DFT-PBE predicts that CsCl-type CsBr (Pm-3m) has a unit-cell volume (Z = 1) of 84.73 Å³.
PET-MAD-S 1.6 (machine-learned potential) predicts that rock-salt PbSe (Fm-3m) has a unit-cell volume (8 atoms) of 236.7 Å³.
hybrid DFT (HSE06) gives BeCl6Cs2Mg (Fm-3m, no. 225) a unit-cell volume (40 atoms) of 967.2 Å³.
DFT (r2SCAN) gives Al3FePd2 (P4/mmm, no. 123) a unit-cell volume (Z = 1) of 79.50 Å³.
PET-OMAD-S (machine-learned potential) gives titanium(IV) carbide (P63/mmc, no. 194) a unit-cell volume of 47.84 Å³ and a number of atoms in the cell of 4.
SevenNet-l3i5 (machine-learned potential) predicts that AsO6PtTl (P312, no. 149) has a unit-cell volume (Z = 1) of 111.5 Å³.
r2SCAN+U predicts that GaO48Sc7Sr16W8 (P-1, no. 2) has a unit-cell volume of 1030 Å³, a number of atoms in the cell of 80 and a volume per atom of 12.88 Å³.
r2SCAN+rVV10 gives Bi2MnHfS6 (C2/m) a unit-cell volume (Z = 14) of 3205 Å³.
DFT (r2SCAN) gives CsLiCd3O4 (Cm) a unit-cell volume (18 atoms) of 287.6 Å³.
DFT (r2SCAN) gives ordered Cd0.5Zn0.5Te (R3m, no. 160) a unit-cell volume (hexagonal axes, 12 atoms) of 378.8 Å³.
r2SCAN+D3(BJ) predicts that C12H10I2ZnN2O4 (P-1, no. 2) has a unit-cell volume of 373.5 Å³ and a number of atoms in the cell of 31.
r2SCAN+SOC predicts that AuAg (P-3m1) has a unit-cell volume (Z = 2) of 69.34 Å³.
rMS-RPBEl predicts that NbRu5Si4 (P4/mmm, no. 123) has a unit-cell volume (10 atoms) of 130.2 Å³.
BEEF-vdW predicts that tungsten tetrachloride oxide (I4, no. 79) has a unit-cell volume (12 atoms) of 326.4 Å³.
r2SCAN+rVV10 predicts that Ba3LaLi3O9Sm2 (C2221, no. 20) has a unit-cell volume of 1119 Å³ and a number of formula units Z of 4.
DFT-PBE gives Ta3Cr8Al (P3m1) a unit-cell volume of 163.3 Å³ and a number of atoms in the cell of 12.